Simulation summary

We ran HSE06 with spin–orbit coupling on Ag3SbS4 (Pmn21) and found that its undoped Seebeck coefficient (a, 900 K) is -421 μV/K, its undoped Seebeck coefficient (b, 900 K) is -555 μV/K and its undoped Seebeck coefficient (c, 900 K) is -507 μV/K.
We ran HSE06 with spin–orbit coupling on Ti2NiRuSb2 (I-42d, No. 122) and found that its undoped Seebeck coefficient (600 K) is 1 μV/K and its undoped Seebeck coefficient (900 K) is 5 μV/K.
We ran r2SCAN with spin–orbit coupling on BiAs2S4 (P1, No. 1) (remark: The undoped crystal's own electrons and holes change the coefficient by 10 μV/K or more up to 10¹⁸ per cm³ at 900 K, and the second set's often at heavier doping and lower temperature too. Those values hang on the gap, and on giving electrons and holes the same relaxation time. r2SCAN usually makes a gap too narrow. HSE06 gives these bands a gap of 1.36 eV) and found that its undoped Seebeck coefficient (best conducting, 600 K) is -556 μV/K, its undoped Seebeck coefficient (best conducting, 900 K) is -416 μV/K, its undoped Seebeck coefficient (second, 600 K) is -105 μV/K, its undoped Seebeck coefficient (second, 900 K) is -125 μV/K, its undoped Seebeck coefficient (third, 600 K) is 490 μV/K and its undoped Seebeck coefficient (third, 900 K) is 314 μV/K.
We ran r2SCAN with spin–orbit coupling on AgInZrS4 (Imma, No. 74) (remark: The undoped crystal's own electrons and holes change the coefficient by 10 μV/K or more up to 10¹⁸ per cm³ at 900 K, and the second set's often at heavier doping and lower temperature too. Those values hang on the gap, and on giving electrons and holes the same relaxation time. r2SCAN usually makes a gap too narrow. HSE06 gives these bands a gap of 1.45 eV) and found that its undoped Seebeck coefficient (a, 600 K) is 39 μV/K, its undoped Seebeck coefficient (a, 900 K) is 30 μV/K, its undoped Seebeck coefficient (b, 600 K) is -400 μV/K, its undoped Seebeck coefficient (b, 900 K) is -254 μV/K, its undoped Seebeck coefficient (c, 600 K) is -362 μV/K and its undoped Seebeck coefficient (c, 900 K) is -272 μV/K.